Computed values

ScHf (No. 129); r²SCAN+D4; largest principal plasma frequency 3.25 eV; bulk resistivity times mean free path, ρ0λ 17.6 10⁻¹⁶ Ω m²; ρ × λ (best axis) 13.4 10⁻¹⁶ Ω m²; worst-axis ρλ product 47.3 10⁻¹⁶ Ω m²